| Compound | Space group | System | Theory | Result |
|---|---|---|---|---|
| Cs₂Mo₄O₁₃ (cesium tetramolybdate) | P-1 | - | r2SCAN meta-GGA | energy above hull 3 meV/atom; cohesive energy 5.39 eV/atom; density 4.37 g/cm³ |
| Ag₂InGaTe₄ | I-42m | (001) surface plane, top layer half a plane of Ag, then 2 Te | r2SCAN+rVV10 | outer atoms move out from slab middle (Ag) -1.31 Å |
| Ta2CAs | R3m | - | r2SCAN meta-GGA | resistivity times mean free path along worst axis 10.8 ×10⁻¹⁶ Ω m² |
| Hf₂N₂S | P6₃/mmc | - | r2SCAN meta-GGA | volume 14 Å³ per atom |